formula  symmetry  functional  result
KZr2NiIr3PdAl2SbAs  R3m  r²SCAN  volume of the unit cell (hexagonal axes) 680.0 Å³; number of formula units Z 3
Sn3O2  P21  r²SCAN+rVV10  unit cell volume (40 atoms) 837.2 Å³
Cu2CdGeSTe3  Cm  HSE06  cell volume V (16 atoms) 423.4 Å³; volume per atom 26.46 Å³
Au2AgSn  R3m  SevenNet-0 (machine-learned potential)  unit cell volume (hexagonal axes) 263.7 Å³; number of formula units Z 3
Ti3MoCo2Si3  Amm2  BEEF-vdW  unit cell volume 246.7 Å³; number of formula units Z 2; volume per atom 13.70 Å³
LaCuZnAl2  I-4m2  BLYP  cell volume 207.8 Å³; number of atoms in the cell 10
YRuZn4  F-43m  r²SCAN  unit cell volume (24 atoms) 369.8 Å³
IrPd7  Fm-3m  PBEsol  volume of the unit cell (32 atoms) 461.8 Å³
TiO2 (anatase)  -  PBEsol+U  unit cell volume 137.7 Å³; number of atoms in the cell 12; volume per atom 11.48 Å³
HgAt  F-43m  PBEsol  unit-cell volume (Z = 4) 374.6 Å³
Ba3Cr2S6  R-3c  r²SCAN  cell volume V (hexagonal axes, Z = 6) 1573 Å³
LiCuAl2Se2S2  C2  PET-OMAD-S+D3(BJ) (machine-learned potential)  volume of the unit cell 311.7 Å³; number of atoms in the cell 16
Sc3GaAl2N6  P3m1  PET-OMat-S (machine-learned potential)  volume of the unit cell 307.0 Å³; number of formula units Z 2
LiCdGaTe3  Cm  MACE-MPA-0 (machine-learned potential)  unit-cell volume 390.1 Å³; number of formula units Z 2
Sr2Mg  I4/mmm  r²SCAN  unit cell volume 260.8 Å³; number of atoms in the cell 6; volume per atom 43.47 Å³
TaHfC2  C2/m  PET-MAD-S 1.6 (machine-learned potential)  volume of the unit cell 281.3 Å³; number of atoms in the cell 24; volume per atom 11.72 Å³
TiNF  R-3m  r²SCAN+rVV10  volume of the unit cell (hexagonal axes, 18 atoms) 198.4 Å³
KSc2Cu3P4  P3m1  r²SCAN+rVV10  conventional cell volume 181.3 Å³; number of formula units Z 1
HfRuSn  F-43m  HSE06  volume of the conventional unit cell (Z = 4) 250.5 Å³; volume per atom 20.87 Å³
NbCuSn  P6_3/mmc  PET-OMAD-S (machine-learned potential)  unit cell volume (6 atoms) 99.37 Å³
Si2ZrTiO8  Cmm2  r²SCAN  unit cell volume 231.0 Å³; number of formula units Z 2
MgZnF4  Cmmm  LDA  volume of the unit cell 129.0 Å³; number of atoms in the cell 12; volume per atom 10.75 Å³
SrZn2Al2  P4/mmm  PBEsol  volume of the conventional unit cell 99.77 Å³; number of atoms in the cell 5
GeSiO4  C222_1  PBEsol  volume of the unit cell 742.5 Å³; number of formula units Z 8; volume per atom 15.47 Å³
K5NCl2  R-3m  PET-MAD-S 1.6 (machine-learned potential)  cell volume V (hexagonal axes) 731.8 Å³; number of atoms in the cell 24; volume per atom 30.49 Å³
Zr2Pb2C  P-3m1  r²SCAN+rVV10  unit-cell volume 110.5 Å³; number of formula units Z 1
SnSi2Ge3  Imm2  GFN1-xTB (tight binding)  unit cell volume (12 atoms) 293.2 Å³; volume per atom 24.43 Å³
CsCrF5  Pnma  r²SCAN+rVV10  volume of the conventional unit cell (28 atoms) 457.2 Å³
SnTaS2  P-6m2  r²SCAN+rVV10  volume of the unit cell 82.80 Å³; number of atoms in the cell 4
Pb2MgO5  Cmcm  r²SCAN  volume of the conventional unit cell 465.6 Å³; number of formula units Z 4
MgCuAl  Imma  HISS  conventional cell volume 190.3 Å³; number of atoms in the cell 12
Ti2Ag  I4/mmm  r²SCAN-L  cell volume 103.4 Å³; number of formula units Z 2